Calculated properties

DFT (r2SCAN) predicts that orthorhombic AlSc3O6 [#36] has a lattice thermal conductivity along the a axis at 300 K from the Boltzmann transport equation with r2SCAN of 4.63 W/mK, a b-axis lattice thermal conductivity at 300 K from the Boltzmann transport equation with r2SCAN of 3.19 W/mK, a lattice contribution to the c-axis thermal conductivity at 300 K from Boltzmann transport theory at the r2SCAN level of 5.65 W/mK, a Λ at κ_cum/κL = 0.5 (r2SCAN phonon BTE, 300 K) of 17.0 nm, an isotropic average of the lattice thermal conductivity tensor at 300 K without isotopic disorder (phonon Boltzmann equation, r2SCAN meta-GGA) of 4.49 W/mK and a τ_4ph⁻¹/τ_tot⁻¹ for heat-carrying modes (r2SCAN-BTE, T = 300 K) of 9.2 %.

r2SCAN+rVV10 with HSE06 band edges predicts that the H interstitial (H_i) in trigonal CaBa2Te3 [#164] has a (+/−) transition level above the valence band of 1.06 eV and a (+/−) transition level below the conduction band of 1.12 eV.

DFT (r2SCAN) gives the Ga-W pair (Ga_In–W_In) in bixbyite indium sesquioxide [#206] a lowest obtained energy ΔE_min at 5.08 Å defect spacing and charge +3, measured from the closest-pair configuration of 0.32 eV and a lowest obtained energy ΔE_min at 5.13 Å defect spacing and charge +3, measured from the closest-pair configuration of 0.32 eV.

hybrid DFT (HSE06) predicts that C24H12B2N4O4 [P-1] has a calculated smallest valence-to-conduction band separation at the same k-point of 1.47 eV and a calculated fundamental gap including spin–orbit effects of 1.44 eV.

HSE06 + spin-orbit coupling gives holes in orthorhombic Bi2BaSe4 [#63] a Seebeck coefficient at 600 K and a carrier concentration of 1e+18 cm⁻³ of 102 uV/K, a Seebeck coefficient at 600 K and a carrier concentration of 1e+19 cm⁻³ of 452 uV/K, a Seebeck coefficient at 600 K and a carrier concentration of 1e+20 cm⁻³ of 279 uV/K and a Seebeck coefficient at 600 K and a carrier concentration of 1e+21 cm⁻³ of 109 uV/K.

DFT (r2SCAN) predicts that monoclinic AlGaS3 [#9] (+0.5% uniaxial strain along [001]) has a unit-cell edge length a of 11.29 Å, a cell length b of 6.466 Å, a unit cell dimension c of 7.074 Å, a ρ of 2.910 g/cc, an average nearest-neighbor distance of 2.232 Å and a shortest S nearest-neighbour distance of 2.185 Å.

r2SCAN+U predicts that KUCl4 [C2/c] has a fully spin-polarised energy range at the top of the valence band of 2.27 eV and a spin splitting between the conduction band edges of 1.12 eV.

r2SCAN+U predicts that Rb3CeF6 [Fm-3m] has a total magnetic moment per atom of 0.10 μB/atom.

DFT (r2SCAN) predicts that CoSi2/InGaAs2(110) has an interface energy of 1.49 J m⁻².

r2SCAN+U gives monoclinic PuCrCsCl6 [#5] an E_above_hull of 37 meV atom⁻¹ and a ρ of 3.35 g/cc.

DFT (r2SCAN) predicts that rhombohedral TlBO3 [#167] has a ρ of 7.561 g/cc, an average nearest-neighbor distance of 1.555 Å, a unit-cell edge length a of 4.981 Å, a unit cell dimension c of 16.14 Å and a mean bond length at the Tl site for 6-fold coordination of 2.261 Å.

r2SCAN+rVV10 with HSE06 band edges predicts that P43212 Cu2S(100) on F-43m InSb(110) has a VBO (Cu2S − InSb) of -0.65 eV.

r2SCAN+rVV10 predicts that tetragonal BiSn2In2 [#139] has a width of the photon-energy range with hyperbolic dispersion of 0.00 eV and an interband ε2 averaged over 800–2500 nm of 74.

DFT (PBEsol) predicts that monoclinic BAl2N3 [#9] (+2% biaxial strain in the (100) plane) has a static dielectric constant ε0 of 10.0.

hybrid DFT (HSE06) predicts that KLaSiSe4 [P21] has a calculated smallest valence-to-conduction band separation at the same k-point of 3.13 eV and a calculated fundamental gap including spin–orbit effects of 2.94 eV.

DFT (r2SCAN) gives tetragonal GaRh2Mg2 [#127] a reflectance (λ = 450 nm) of 49 %, a reflectance (λ = 550 nm) of 53 %, a reflectance (λ = 633 nm) of 52 % and a reflectance (λ = 650 nm) of 53 %.

r2SCAN+U gives monoclinic PuK3I6 [#14] a potassium 3p occupation number per atom of 6.0, a centre of gravity of the occupied K 3p states with respect to the top of the valence band of -12.95 eV, a plutonium 6d occupation number per atom of 2.0, a plutonium 5f occupation number per atom of 5.3, a centre of gravity of the occupied Pu 5f states with respect to the top of the valence band of -0.67 eV and an iodine 5p occupation number per atom of 5.5.

DFT (PBEsol) gives orthorhombic YInSc3N5 [#44] a heat of formation of -1.53 eV per atom.

DFT (r2SCAN) predicts that Ca3AlN3 [P63/m] has a Vzz(Ca) of 5.13 ×10²¹ V/m², a (Vxx − Vyy)/Vzz at the Ca site of 0.11, a Ca quadrupolar coupling magnitude of 5.06 MHz, a position of the highest-frequency peak in the calcium NQR spectrum of 1.08 MHz, a Vzz(Al) of 7.26 ×10²¹ V/m² and a (Vxx − Vyy)/Vzz at the Al site of 0.00.

DFT (r2SCAN) gives orthorhombic NbTa3N4 [#44] (-0.5% biaxial strain in the (010) plane) a DOS near EF (about ±0.2 eV) of 0.032 states/eV per atom, an E_strain of 1.493 meV atom⁻¹ and an avg. in-plane stress (+ = tension) of -4.166 GPa.

DFT (r2SCAN) predicts that the (110) facet of α-cupric pyrophosphate (terminated by 3 O, with Cu beneath) has an atom-projected moment m of the Cu atoms closest to the surface of 0.64 Bohr magnetons.

r2SCAN+rVV10 gives monoclinic NbRbCl6 [#15] an E_above_hull of 0.0 meV atom⁻¹, an atomization energy per atom of 3.76 eV per atom and a ρ of 3.05 g/cc.

DFT (r2SCAN) gives orthorhombic NiTaAs2 [#62] a tantalum 5d occupation number per atom of 4.2, a centroid of the occupied Ta 5d PDOS (EF = 0) of -3.33 eV, a nickel 3d occupation number per atom of 8.9, a centroid of the occupied Ni 3d PDOS (EF = 0) of -2.39 eV, an arsenic 4s occupation number per atom of 1.6 and a centroid of the occupied As 4s PDOS (EF = 0) of -12.13 eV.

DFT (r2SCAN) gives orthorhombic Ni2Sr3 [#65] a local magnetic moment on Ni of 0.26 Bohr magnetons.